Calculated properties

r2SCAN meta-GGA run on Sn4Ga2In5 [C2/m] finished: reflectance at 450 nm = 86 %, reflectance at 550 nm = 85 %, reflectance at 633 nm = 85 %, reflectance at 650 nm = 85 %
r2SCAN meta-GGA run on Zn3AgMg4 [R-3m] finished: reflectance at 450 nm = 81 %, reflectance at 550 nm = 86 %, reflectance at 633 nm = 89 %, reflectance at 650 nm = 89 %
r2SCAN meta-GGA run on ZnCu3Sr2Sb4 [P-4m2] finished: reflectance at 450 nm = 50 %, reflectance at 550 nm = 45 %, reflectance at 633 nm = 39 %, reflectance at 650 nm = 38 %
r2SCAN meta-GGA run on Bi2Zr4Sb [I-42d] finished: reflectance at 450 nm = 41 %, reflectance at 550 nm = 44 %, reflectance at 633 nm = 45 %, reflectance at 650 nm = 46 %
r2SCAN meta-GGA run on MnVTi [Imma] finished: reflectance at 450 nm = 52 %, reflectance at 550 nm = 58 %, reflectance at 633 nm = 61 %, reflectance at 650 nm = 61 %
r2SCAN meta-GGA run on Zn4AgPd [F-43m] finished: reflectance at 450 nm = 59 %, reflectance at 550 nm = 58 %, reflectance at 633 nm = 55 %, reflectance at 650 nm = 55 %
r2SCAN meta-GGA run on Rh3Mg5 [Cmmm] finished: reflectance at 450 nm = 50 %, reflectance at 550 nm = 60 %, reflectance at 633 nm = 63 %, reflectance at 650 nm = 63 %
r2SCAN meta-GGA run on Pd3NiTi [C2/m] finished: reflectance at 450 nm = 65 %, reflectance at 550 nm = 62 %, reflectance at 633 nm = 60 %, reflectance at 650 nm = 60 %
r2SCAN meta-GGA run on Y4As3Se [I4/mmm] finished: reflectance at 450 nm = 33 %, reflectance at 550 nm = 31 %, reflectance at 633 nm = 28 %, reflectance at 650 nm = 28 %
r2SCAN meta-GGA run on Ta2WGa2 [P4/mbm] finished: reflectance at 450 nm = 47 %, reflectance at 550 nm = 48 %, reflectance at 633 nm = 50 %, reflectance at 650 nm = 50 %
r2SCAN meta-GGA run on NiTa3C [Cmcm] finished: reflectance at 450 nm = 45 %, reflectance at 550 nm = 53 %, reflectance at 633 nm = 57 %, reflectance at 650 nm = 57 %
r2SCAN meta-GGA run on ZrHf2Si [Cmcm] finished: reflectance at 450 nm = 49 %, reflectance at 550 nm = 51 %, reflectance at 633 nm = 57 %, reflectance at 650 nm = 58 %
r2SCAN meta-GGA run on Ti4GaN2S [P-6m2] finished: reflectance at 450 nm = 47 %, reflectance at 550 nm = 56 %, reflectance at 633 nm = 55 %, reflectance at 650 nm = 55 %
r2SCAN meta-GGA run on ordered In0.25Ga0.75 [Fm-3m] finished: reflectance at 450 nm = 94 %, reflectance at 550 nm = 94 %, reflectance at 633 nm = 94 %, reflectance at 650 nm = 94 %
r2SCAN meta-GGA run on NbHfCAs [P63mc] finished: reflectance at 450 nm = 42 %, reflectance at 550 nm = 46 %, reflectance at 633 nm = 51 %, reflectance at 650 nm = 53 %
r2SCAN meta-GGA run on Al5Sr4 [P63/mmc] finished: reflectance at 450 nm = 49 %, reflectance at 550 nm = 55 %, reflectance at 633 nm = 55 %, reflectance at 650 nm = 54 %
r2SCAN meta-GGA run on Zn2Ni3Mo [P4/mmm] finished: reflectance at 450 nm = 52 %, reflectance at 550 nm = 60 %, reflectance at 633 nm = 63 %, reflectance at 650 nm = 62 %
r²SCAN+rVV10 run on Sc4GeTe4 [C2/m] finished: reflectance at 450 nm = 38 %, reflectance at 550 nm = 40 %, reflectance at 633 nm = 43 %, reflectance at 650 nm = 44 %
r2SCAN meta-GGA run on Au3GaSn [C2/m] finished: reflectance at 450 nm = 74 %, reflectance at 550 nm = 75 %, reflectance at 633 nm = 75 %, reflectance at 650 nm = 76 %
r2SCAN meta-GGA run on InZn2Au5 [Cmmm] finished: reflectance at 450 nm = 70 %, reflectance at 550 nm = 74 %, reflectance at 633 nm = 75 %, reflectance at 650 nm = 76 %
r²SCAN+rVV10 run on BaZr4Te8 [R-3m] finished: reflectance at 450 nm = 22 %, reflectance at 550 nm = 19 %, reflectance at 633 nm = 32 %, reflectance at 650 nm = 34 %
r2SCAN meta-GGA run on Au3Pd [I4/mmm] finished: reflectance at 450 nm = 53 %, reflectance at 550 nm = 55 %, reflectance at 633 nm = 58 %, reflectance at 650 nm = 59 %
r2SCAN meta-GGA run on Pt4Pd3Mo2 [C2/m] finished: reflectance at 450 nm = 71 %, reflectance at 550 nm = 70 %, reflectance at 633 nm = 64 %, reflectance at 650 nm = 64 %
r2SCAN meta-GGA run on GaZrSi [Cmcm] finished: reflectance at 450 nm = 55 %, reflectance at 550 nm = 50 %, reflectance at 633 nm = 46 %, reflectance at 650 nm = 46 %